Computed values

Calculations on hexagonal Mo2GaC(0001) grown on tetragonal Ga2AsP(112) [zincblende (110)] with r²SCAN+rVV10 yield a smallest cross-interface atomic separation of 2.39 angstrom and an interface dipole (ID) of 0.507 eV.
Calculations on La10CuAu (I4/mmm, tetragonal) with LDA (VWN) yield a D(E) averaged from about 0.4 eV below to about 0.4 eV above E_F of 1.493 states/eV per atom.
Calculations on SrCa3P2 (R-3m, rhombohedral) with r²SCAN+rVV10 yield a D(E) averaged from about 0.4 eV below to about 0.4 eV above E_F of 0.458 states/eV per atom and a mixing energy relative to Sr2P and Ca2P in the R-3m structure of 2.230 meV atom⁻¹.
Calculations on Ba6MgHg (I4/mmm, tetragonal) with vdW-DF-cx (remark: doubtful: it includes the strain energy of another functional's geometry) yield a formation enthalpy of -0.1 eV atom⁻¹.
Calculations on La2AlInO6 (R-3) with PBEsol (remark: doubtful) yield a harmonic average of the effective mass of holes over crystal directions of 1.510 mₑ.
With r²SCAN, we obtain for Ti2MnFePt2Ga2 (P-4m2) a net magnetic moment μ of 0.2 μ_B/atom.
With r²SCAN+rVV10, we obtain for the 121Sb Mössbauer spectrum of Ba3Ni2Sb4 (C2/m) a site-averaged isomer shift δ_IS (rel. to InSb) of 0.60 mm/s.
Calculations on electrons as charge carriers in Na3InCl6 (P-31c, trigonal) with HSE06+SOC yield a max. power factor/τ (T = 300 K) of 3.3 ×10¹⁰ W/(m K² s), a max. power factor/τ (T = 600 K) of 8.1 ×10¹⁰ W/(m K² s) and a max. power factor/τ (T = 900 K) of 11 ×10¹⁰ W/(m K² s).
Calculations on an AgCuAl2S4(102) slab (I-42m, tetragonal) (terminated by S over AgCuAl2S2) with r²SCAN yield a surface energy of 0.5 J/m2.
With CAM-B3LYP, we obtain for In3Ga5P2As6 (R3m, rhombohedral) (biaxial ε_∥ = +0.8%, (0001) plane) a computed VBM–CBM gap of 2.9 eV.
Calculations on Mg4Pt3Zn (I4/mmm, tetragonal) with r²SCAN yield a V_zz at the Mg nucleus of 0.46 ×10²¹ V/m², an asymmetry parameter of the electric field gradient at Mg of 0.07, a magnitude of C_Q(Mg) of 2.23 MHz, a highest-frequency Mg NQR line of 0.668 MHz, a V_zz at the Zn nucleus of 3.80 ×10²¹ V/m² and an asymmetry parameter of the electric field gradient at Zn of 0.00.
Calculations on PtTe (P6_3mc, hexagonal) with r²SCAN+D4 yield a formation enthalpy of -0.3 eV atom⁻¹.